Calculated properties

We ran r²SCAN+rVV10 on Mo_{Sn} in strontium orthostannate (Sr₂SnO₄) (space group #138) (1 in 4) (remark: doubtful: differences from other cells or methods may come from unequal k-meshes, smearings or other settings) and found that its maximum site-projected spin moment is 1.195 Bohr magnetons. We ran r²SCAN+rVV10 shifted to the HSE06 gap on C16H19BrN2O (space group P-1) and found that its refractive index in the long-wavelength limit is 1.78, its clamped-ion dielectric permittivity ε(∞) is 3.16, its real part of the complex refractive index at 589 nm is 1.82, its zero-frequency electronic birefringence Δn(0) is 0.256, its birefringence (λ = 589 nm) is 0.301 and its Vd is 23. When delafossite CuInO2 (space group R-3m) (+1.2% shear strain between [0001] and [1-100]) is calculated with DFT (r2SCAN), the lowest optical-branch frequency at the BZ center (negative for an imaginary mode) is 127.2 cm⁻¹. We ran DFT (r2SCAN) on Ag₂Al₂Se₃S (space group #5) and found that its frequency of the highest phonon mode is 457 cm⁻¹, its highest LO phonon frequency at Γ is 457 cm⁻¹, its phonon band centre is 185 cm⁻¹, its Debye temperature θD from the average phonon frequency is 354 K, its width of the widest forbidden frequency range between phonon bands is 81 cm⁻¹ and its vibrational zero-point energy is 34.4 meV atom⁻¹. We ran r²SCAN+U on Fe₅Ti₃O₁₂ (space group #1) and found that its shear elastic modulus is 74.6 GPa, its elastic modulus is 198 GPa, its Poisson ratio is 0.33, its crystal density is 4.89 g/cc, its incompressibility K is 187 GPa and its universal elastic anisotropy (AU) is 0.21. When Mn₂Ga₂Se₅ (space group #164) is calculated with r²SCAN+rVV10, the C11 is 95.9 GPa, the C12 is 37.4 GPa, the C13 is 17.5 GPa, the C33 is 57.2 GPa, the C44 is 14.1 GPa and the C14 is 1.2 GPa. When Cd₆S₂SeTe₃ (space group #156) is calculated with r²SCAN+D3(BJ), the enthalpy of formation is -0.63 eV per atom. We ran DFT (r2SCAN) on the (10-1) surface of Y2MgHfO6 (space group P21/c) (ending in 2 O over O, from the bulk band edges) and found that its surface electron affinity χ is 0.99 eV. When electrons in calcium molybdate (CaMoO₄) (space group #12) is calculated with r²SCAN with spin–orbit coupling, the 600 K Seebeck coefficient when doped to 1e+18 carriers per cubic centimeter is -689 μV/K, the 600 K Seebeck coefficient when doped to 1e+19 carriers per cubic centimeter is -491 μV/K, the 600 K Seebeck coefficient when doped to 1e+20 carriers per cubic centimeter is -294 μV/K and the 600 K Seebeck coefficient when doped to 1e+21 carriers per cubic centimeter is -115 μV/K. When MnAu₄Mg₃ (space group #139) is calculated with DFT (r2SCAN), the net magnetic moment μ is 0.54 μB/atom. When Tl3AtBr2 (space group Immm) is calculated with hybrid DFT (HSE06), the calculated lowest direct bandgap is 2.25 eV, the calculated band gap including spin-orbit coupling is 1.77 eV and the calculated direct band gap with SOC is 1.79 eV. We ran r²SCAN+rVV10 on Ba3ThSe7 (space group Imm2) and found that its mean Bader basin volume V_Bader of Ba is 27.3 Å3, its mean Bader basin volume V_Bader of Th is 21.1 Å3 and its mean Bader basin volume V_Bader of Se is 34.6 Å3. We ran r²SCAN+U on V₆O₁₁ (space group #63) and found that its slope of ln(magnetic moment) vs. ln(volume) is 0.20 and its incompressibility K is 173 GPa. When RuAsP (space group Pmn21) is calculated with DFT (r2SCAN), the bulk modulus K is 180 GPa. When BaSrCuO₃ (space group #12) (at 300 K) is calculated with DFT (r2SCAN), the frequency below which phonons contribute 50% of κL in 100 nm grains is 76 cm⁻¹ and the frequency below which phonons contribute 90% of κL in 100 nm grains is 266 cm⁻¹. We ran r²SCAN+U on WPO₅ (space group #19) and found that its enthalpy of formation is -2.31 eV per atom.